r2SCAN predicts that Y4NiSn8 [Pmm2] has a formation energy relative to the convex hull of 10 meV atom⁻¹, an E<sub>coh</sub> of 4.25 eV/atom, a DOS(E<sub>F</sub>) of 0.33 per eV per atom, an unrenormalized Sommerfeld coefficient γ<sub>0</sub> of 10.0 mJ/(mol K²), a calculated density of 6.97 g/cm^3 and a DFT+SOC formation energy of -0.617 eV/atom. r2SCAN gives zircon-type BNbO<sub>4</sub> an absolute entropy at 298.15 K of 64.68 J/(mol K). r²SCAN+rVV10 gives a-(SiO<sub>2</sub>)<sub>0.734</sub>(B<sub>2</sub>O<sub>3</sub>)<sub>0.203</sub>(Al<sub>2</sub>O<sub>3</sub>)<sub>0.063</sub> (remark: a learned potential made the glass) a S<sub>vib</sub> at room temperature of 1.68 k_B per atom and an E<sub>ZPE</sub> of 111 meV atom⁻¹. PBEsol+DMFT predicts that vanadium dioxide (VO2) [Pbca] has a Sommerfeld coefficient γ of 36.09 mJ/(mol K²).